Simulation summary

Calculations on GdLuO3 (R3c) (temperature: 300) with Boltzmann equation in r²SCAN (remark: without scattering by spins) yield an isotropic average of the lattice thermal conductivity tensor at 300 K (Boltzmann transport, r2SCAN meta-GGA) of 10.92 W m⁻¹ K⁻¹, a r2SCAN phonon thermal conductivity κph in the direction of poorest heat conduction at 300 K of 9.90 W m⁻¹ K⁻¹ and a κL anisotropy (max/min) at 300 K from the r²SCAN phonon BTE of 1.16.

Calculations on behierite (tantalum borate) (temperature: 300) with Boltzmann equation in r²SCAN yield an isotropic average of the lattice thermal conductivity tensor at 300 K (Boltzmann transport, r2SCAN meta-GGA) of 45.94 W m⁻¹ K⁻¹, a lowest directional κL at 300 K (r2SCAN, phonon BTE) of 43.02 W m⁻¹ K⁻¹, a κL anisotropy (max/min) at 300 K from the r²SCAN phonon BTE of 1.20, a ⟨Γ/ω⟩ (phonon BTE, r2SCAN, 300 K) of 0.60 % and a relative coherence contribution to the lattice thermal conductivity at 300 K (BTE, r2SCAN) of 1.00 %.